formula & space group & functional & result \\
\hline
Ba1 O3 Sr2 & P-3m1, no. 164 & r²SCANh & high-frequency relative permittivity 3.53; lowest zone-center optical phonon frequency 68 cm-1; top of the phonon spectrum at Γ with the LO–TO correction applied 456 cm-1 \\
K2 O8 Rb1 Tb1 V2 & P-3m1, no. 164 & DFT (r2SCAN) & high-frequency relative permittivity 3.18; lowest zone-center optical phonon frequency 42 cm-1; top of the phonon spectrum at Γ with the LO–TO correction applied 994 cm-1 \\
BaCuO2 & Cmcm & PBEsol+U & high-frequency relative permittivity 7.27; phonon contribution to the static permittivity 9.12; index of refraction (n) 2.70; refractive index anisotropy (Δn) 1.524; sub-gap reflectivity R 0.211; optical polarizability 10.4 Å³ per formula unit \\
Bi2 Cl1 O4 Yb1 & P4/mmm, no. 123 & hybrid DFT (HSE06) & high-frequency relative permittivity 4.88; index of refraction (n) 2.21; refractive index anisotropy (Δn) 0.131; sub-gap reflectivity R 0.142; optical polarizability 17.7 Å³ per formula unit \\
CaMgSc4S8 & R3m & hybrid DFT (HSE06) & high-frequency relative permittivity 5.15; index of refraction (n) 2.27; refractive index anisotropy (Δn) 0.092; sub-gap reflectivity R 0.151; optical polarizability 44.4 Å³ per formula unit \\
Ba2 O8 Te3 & C2/c, no. 15 & hybrid DFT (HSE06) & high-frequency relative permittivity 2.69; index of refraction (n) 1.64; refractive index anisotropy (Δn) 0.175; sub-gap reflectivity R 0.059; optical polarizability 27.1 Å³ per formula unit \\
Ba1 La1 Mg1 Nb1 O6 & F-43m, no. 216 & hybrid DFT (HSE06) & high-frequency relative permittivity 4.38; index of refraction (n) 2.09; refractive index anisotropy (Δn) 0.000; sub-gap reflectivity R 0.125; optical polarizability 16.5 Å³ per formula unit \\
Mn1 O6 Pt2 & P-31m, no. 162 & hybrid DFT (HSE06) & high-frequency relative permittivity 10.1; index of refraction (n) 3.17; refractive index anisotropy (Δn) 0.040; sub-gap reflectivity R 0.271; optical polarizability 16.3 Å³ per formula unit \\
Na1 O6 Os1 Pr2 & P2$_{1}$/c, no. 14 & hybrid DFT (HSE06) & high-frequency relative permittivity 4.40; index of refraction (n) 2.10; refractive index anisotropy (Δn) 0.067; sub-gap reflectivity R 0.126; optical polarizability 16.8 Å³ per formula unit \\
O4 P1 Sb1 & P2$_{1}$/m, no. 11 & hybrid DFT (HSE06) & high-frequency relative permittivity 3.40; index of refraction (n) 1.84; refractive index anisotropy (Δn) 0.156; sub-gap reflectivity R 0.088; optical polarizability 8.56 Å³ per formula unit \\
F12 Mn1 Ta2 & P-1, no. 2 & hybrid DFT (HSE06) & high-frequency relative permittivity 2.22; index of refraction (n) 1.49; refractive index anisotropy (Δn) 0.009; sub-gap reflectivity R 0.039; optical polarizability 14.1 Å³ per formula unit \\
Cl1 N1 Si1 & Pca2$_{1}$, no. 29 & DFT (r2SCAN) & high-frequency relative permittivity 2.93; lowest zone-center optical phonon frequency 83 cm-1; top of the phonon spectrum at Γ with the LO–TO correction applied 1045 cm-1; mean polar phonon frequency 264 cm-1 \\